Simulation summary

P63/mmc Ti2AlN(10-10) on P42/mnm GeO2(100)
functional: r²SCAN+rVV10 with HSE06 band edges
remark: this method failed a lab check: a barrier's change between two metals on one substrate
φBn: -0.13 eV
φBp: 3.88 eV

Fm-3m LaMg3(110) on I41/a BaMoO4(112)
functional: r²SCAN+rVV10 with HSE06 band edges
remark: this method failed a lab check: a barrier's change between two metals on one substrate
φBn: 0.430 eV
φBp: 5.10 eV

WC/InAlAs2(001) contact
functional: r²SCAN with HSE06 band edges
remark: this method failed a lab check: a barrier's change between two contacts on one III–V crystal; this method failed a lab check: a barrier's change between two nitrides or other such compounds on Si or Ge
φBn: 0.42 eV
φBp: 0.94 eV

NbSi2/GaSb(110) contact
functional: r²SCAN with HSE06 band edges
remark: this method failed a lab check: a barrier's change between two contacts on one III–V crystal; this method failed a lab check: a barrier's change between two nitrides or other such compounds on Si or Ge
φBn: 0.42 eV
φBp: 0.12 eV

NbPt2/c-BN(001) contact
functional: r²SCAN with HSE06 band edges
remark: this method failed its lab check
φBn: 3.41 eV
φBp: 2.37 eV

Ta3Sn/4H-SiC(000-1) contact
functional: r²SCAN with HSE06 band edges
remark: this method failed its lab check
φBn: 1.77 eV
φBp: 1.37 eV

HfB2 on CdS(0001)
functional: r²SCAN with HSE06 band edges
remark: this method failed a lab check: a barrier's change between two contacts on one III–V crystal; this method failed a lab check: a barrier's change between two nitrides or other such compounds on Si or Ge
φBn: 0.64 eV
φBp: 1.52 eV

Cu3Sn(100)/SnO2(101)
functional: r²SCAN+rVV10 with HSE06 band edges
remark: this method failed a lab check: a barrier's change between two metals on one substrate
φBn: 0.03 eV
φBp: 2.82 eV

V3Sn(110)/BAs(110)
functional: r²SCAN+rVV10 with HSE06 band edges
remark: this method failed a lab check: a barrier's change between two metals on one substrate
φBn: 1.47 eV
φBp: 0.281 eV

1L-α-In2Se3 (octahedral In down)/Sb(01-12) interface
functional: r²SCAN+rVV10 with HSE06 band edges
remark: this method failed a lab check: a barrier's change between two contacts, against spectra
φBn: -0.361 eV
φBp: 1.899 eV

V5Si3/InAlP2(110) contact
functional: r²SCAN with HSE06 band edges
remark: this method failed its lab check
φBn: 1.15 eV
φBp: 1.09 eV

Pd5B2/diamond(100) contact
functional: r²SCAN with HSE06 band edges
remark: this method failed its lab check
φBn: 4.35 eV
φBp: 0.94 eV

ScPt3(111)/MnF2(101)
functional: r²SCAN+rVV10 with HSE06 band edges
remark: this method failed a lab check: a barrier's change between two metals on one substrate
φBn: 2.82 eV
φBp: 2.00 eV

Hf5Si3/Si(100) contact, with H segregation
functional: r²SCAN with HSE06 band edges
remark: this method failed its lab check
φBn: 0.28 eV
φBp: 0.84 eV

ScPd3(111)/MgB9N(0001)
functional: r²SCAN+rVV10 with HSE06 band edges
remark: this method failed a lab check: a barrier's change between two metals on one substrate
φBn: 1.03 eV
φBp: 1.32 eV

Rh2P/ZnS(110) contact
functional: r²SCAN with HSE06 band edges
remark: this method failed its lab check
φBn: 1.26 eV
φBp: 2.10 eV

Nb3Ga/AlSb(110) contact
functional: r²SCAN with HSE06 band edges
remark: this method failed its lab check
φBn: 0.75 eV
φBp: 0.82 eV

Hf5Si3/SiGe(110) contact
functional: r²SCAN with HSE06 band edges
φBn: 0.41 eV
φBp: 0.62 eV

Cmcm TiSi2(001) on P42/mbc PdSe(100)
functional: r²SCAN+rVV10 with HSE06 band edges
remark: this method failed a lab check: a barrier's change between two metals on one substrate
φBn: 0.16 eV
φBp: 0.75 eV

Ni(001) on BaO-ended BaZrO3(001) (cubic perovskite structure)
functional: r²SCAN+rVV10 with HSE06 band edges
φBn: 1.75 eV

CaF2(111)–La(111) interface
functional: r²SCAN+rVV10 with HSE06 band edges
φBn: 2.01 eV